First-principles data

crystal  symmetry  theory  result
NdPS4  I41/acd  DFT (r2SCAN)  cell volume 2337 Å³; number of atoms in the cell 96; volume per atom 24.34 Å³
Ir7Sn  Fm-3m  OFR2  cell volume (Z = 4) 470.3 Å³; volume per atom 14.70 Å³
Ba3N  P63/mcm  DFT-PBE  cell volume (Z = 2) 363.5 Å³
In2AlNSb2  I-4m2  DFT (LDA)  cell volume 297.3 Å³; number of formula units Z 2
Mn6GaBi  P-6m2  DFT-PBE  cell volume 108.8 Å³; number of atoms in the cell 8
Ga3In2P4Sb  Cm  SevenNet-0 (machine-learned potential)  cell volume 489.3 Å³; number of formula units Z 2
LuThTaO6  P-1  DFT (r2SCAN)  cell volume (Z = 2) 232.6 Å³
AgCuCl6  R-3  HISS  cell volume (hexagonal axes) 545.0 Å³; number of formula units Z 3
MnNiCuIn  F-43m  DFT (r2SCAN)  cell volume 226.2 Å³; number of atoms in the cell 16
InTaF6  R-3  DFT-PBEsol  cell volume (hexagonal axes, 24 atoms) 609.6 Å³
lead bromoiodide (PbIBr)  Pnma  r²SCAN+rVV10  cell volume (12 atoms) 403.7 Å³
SbTeSe  C2/m  r²SCAN+rVV10  cell volume (12 atoms) 367.6 Å³